- vanadium oxytrifluoride (VOF3) in I-4, No. 82: r²SCAN+rVV10 cell volume 498.0 Å³, number of atoms in the cell 40
- Ag6TeSe6 in R-3m: DFT (PBEsol) cell volume (hexagonal axes, Z = 3) 913.6 Å³
- Zr36CoAu17C18 in Amm2: r2SCAN meta-GGA cell volume (144 atoms) 2439 Å³
- GaGd4SbS9 in Aea2, No. 41: BLYP cell volume (Z = 8) 2942 Å³
- ReCO4N3H6 in P-1, No. 2: r²SCAN+rVV10 cell volume 297.0 Å³, number of atoms in the cell 30, volume per atom 9.900 Å³
- SnGaY2Ge in Cm, No. 8: HSE06 hybrid DFT cell volume 235.0 Å³, number of atoms in the cell 10, volume per atom 23.50 Å³
- AcCe2Na3S6 in C2/m, No. 12: r²SCAN+rVV10 cell volume (Z = 2) 607.4 Å³, volume per atom 25.31 Å³
- Y5C in C2/m, No. 12: HSE12s cell volume (Z = 2) 343.5 Å³
- PtTa5 in C2/m, No. 12: HSE06 hybrid DFT cell volume 209.4 Å³, number of formula units Z 2
- Th2AsP in P4/mmm: r²SCAN+D4 cell volume (4 atoms) 92.77 Å³
- Zr2Br5Cl3 in P1: PET-MAD-S 1.6+D3(BJ) (machine-learned potential) cell volume 305.9 Å³, number of formula units Z 1, volume per atom 30.59 Å³
- Sc2HfRu3Si3 in Amm2: HSE06 hybrid DFT cell volume 274.7 Å³, number of formula units Z 2, volume per atom 15.26 Å³